Q: What does r2SCAN give for Ca3YAl8 intermetallic (space group No. 156)?
A: The Y 4d orbital occupancy per atom is 2.3, the occupied Y 4d band centre relative to EF is -1.86 eV, the Al 3p orbital occupancy per atom is 2.5 and the occupied Al 3p band centre relative to EF is -2.91 eV.

Q: What does r2SCAN give for scandium tantalum ruthenium boride (ScTa2Ru5B2) (space group No. 65)?
A: The B 2p orbital occupancy per atom is 2.5 and the occupied B 2p band centre relative to EF is -4.12 eV.

Task: estimate the r2SCAN result for Nb6MoCo (space group I4/mmm).
Answer: Nb 4d orbital occupancy per atom 4.2, occupied Nb 4d band centre relative to EF -2.02 eV, Mo 4d orbital occupancy per atom 5.3, occupied Mo 4d band centre relative to EF -2.15 eV, Co 3d orbital occupancy per atom 7.7 and occupied Co 3d band centre relative to EF -2.46 eV

Q: What does r2SCAN+U give for sodium thallium cerium bromide (NaTl2CeBr6) (space group No. 14)?
A: The Br 4p orbital occupancy per atom is 5.4 and the occupied Br 4p band centre relative to the VBM is -2.27 eV.

Task: estimate the r2SCAN result for thorium palladium germanide (ThPd2Ge2) (space group No. 139).
Answer: Th 6d orbital occupancy per atom 2.7, occupied Th 6d band centre relative to EF -2.65 eV, Th 5f orbital occupancy per atom 0.5, occupied Th 5f band centre relative to EF -2.02 eV, Pd 4d orbital occupancy per atom 9.2 and occupied Pd 4d band centre relative to EF -3.55 eV

Task: estimate the r2SCAN+rVV10 result for C14H12BrF3O2 (space group No. 4).
Answer: C 2p orbital occupancy per atom 2.7, occupied C 2p band centre relative to the VBM -4.68 eV, H 1s orbital occupancy per atom 0.7, occupied H 1s band centre relative to the VBM -4.88 eV, O 2p orbital occupancy per atom 4.4 and occupied O 2p band centre relative to the VBM -4.15 eV

Q: What does r2SCAN+rVV10 give for CsK2GaBi2 intermetallic (space group No. 72)?
A: The Cs 5p orbital occupancy per atom is 6.0, the occupied Cs 5p band centre relative to the VBM is -10.23 eV, the K 3p orbital occupancy per atom is 6.0, the occupied K 3p band centre relative to the VBM is -14.89 eV, the Ga 4s orbital occupancy per atom is 1.2 and the occupied Ga 4s band centre relative to the VBM is -5.79 eV.

Task: estimate the r2SCAN result for Ca(PF6)F (space group No. 2).
Answer: P 3p orbital occupancy per atom 0.8, occupied P 3p band centre relative to the VBM -5.92 eV, F 2p orbital occupancy per atom 5.6 and occupied F 2p band centre relative to the VBM -2.33 eV

Task: estimate the r2SCAN+rVV10 result for LaAsSe (space group No. 64).
Answer: Se 4p orbital occupancy per atom 4.6 and occupied Se 4p band centre relative to EF -2.28 eV

Q: What does r2SCAN give for Sc3GeC (space group Pm-3m)?
A: The Sc 3d orbital occupancy per atom is 1.8, the occupied Sc 3d band centre relative to EF is -2.59 eV, the Ge 4s orbital occupancy per atom is 1.5, the occupied Ge 4s band centre relative to EF is -8.93 eV, the Ge 4p orbital occupancy per atom is 3.4 and the occupied Ge 4p band centre relative to EF is -2.78 eV.

Q: What does r2SCAN give for niobium silicide (NbSi) (space group No. 63)?
A: The Nb 4d orbital occupancy per atom is 4.5, the occupied Nb 4d band centre relative to EF is -2.94 eV, the Si 3p orbital occupancy per atom is 2.7 and the occupied Si 3p band centre relative to EF is -4.61 eV.

Task: estimate the r2SCAN result for CuGe3P4 (space group No. 31).
Answer: Cu 3d orbital occupancy per atom 9.7, occupied Cu 3d band centre relative to EF -3.72 eV, Ge 4s orbital occupancy per atom 1.3, occupied Ge 4s band centre relative to EF -10.47 eV, Ge 4p orbital occupancy per atom 2.4 and P 3p orbital occupancy per atom 3.7